First-principles data

Formula  Symmetry  Theory  Result
tetragonal MgPt intermetallic  P4/mmm  r²SCAN  absorptive part of the interband relative permittivity at 3 eV 7.5; absorptive part of the interband relative permittivity at 5 eV 4.8
tetragonal LaIr₂GaSi (lanthanum iridium gallium silicide)  I4mm  r²SCAN  absorptive part of the interband relative permittivity at 3 eV 13; absorptive part of the interband relative permittivity at 5 eV 9.3
hexagonal ScNi₂Sn intermetallic  P6₃/mmc  r²SCAN  absorptive part of the interband relative permittivity at 3 eV 13; absorptive part of the interband relative permittivity at 5 eV 8.4
monoclinic Sr₃CuAg intermetallic  C2/m  r²SCAN  absorptive part of the interband relative permittivity at 0.5 eV 79; absorptive part of the interband relative permittivity at 0.75 eV 44; absorptive part of the interband relative permittivity at 1 eV 25; absorptive part of the interband relative permittivity at 1.25 eV 17; absorptive part of the interband relative permittivity at 1.5 eV 12; absorptive part of the interband relative permittivity at 2 eV 7.3
YMg2Au  Cmcm  r²SCAN  absorptive part of the interband relative permittivity at 3 eV 4.7; absorptive part of the interband relative permittivity at 5 eV 4.9
tetragonal Y₄MgCu₅ intermetallic  P4/mmm  r²SCAN  absorptive part of the interband relative permittivity at 3 eV 7.2; absorptive part of the interband relative permittivity at 5 eV 6.6
orthorhombic MgAl₄ intermetallic  Immm  r²SCAN  absorptive part of the interband relative permittivity at 3 eV 6.8; absorptive part of the interband relative permittivity at 5 eV 1.4
orthorhombic PdGa₆ intermetallic  Cmcm  r²SCAN  absorptive part of the interband relative permittivity at 3 eV 13; absorptive part of the interband relative permittivity at 5 eV 5.4
tetragonal YSc₂ZrSb₂ (yttrium scandium zirconium antimonide)  I4mm  r²SCAN  absorptive part of the interband relative permittivity at 0.5 eV 35; absorptive part of the interband relative permittivity at 0.75 eV 23; absorptive part of the interband relative permittivity at 1 eV 16; absorptive part of the interband relative permittivity at 1.25 eV 20; absorptive part of the interband relative permittivity at 1.5 eV 18; absorptive part of the interband relative permittivity at 2 eV 12
cubic MnNiRhSn intermetallic  F4̄3m  r²SCAN  absorptive part of the interband relative permittivity at 3 eV 8.3; absorptive part of the interband relative permittivity at 5 eV 8.2
monoclinic Tb₂Mo₃Si₄ (terbium molybdenum silicide)  P2₁/c  r²SCAN  absorptive part of the interband relative permittivity at 0.5 eV 70; absorptive part of the interband relative permittivity at 0.75 eV 35; absorptive part of the interband relative permittivity at 1 eV 31; absorptive part of the interband relative permittivity at 1.25 eV 28; absorptive part of the interband relative permittivity at 1.5 eV 22; absorptive part of the interband relative permittivity at 2 eV 19
Rh3Al4  R-3m  r²SCAN  absorptive part of the interband relative permittivity at 3 eV 6.9; absorptive part of the interband relative permittivity at 5 eV 7.7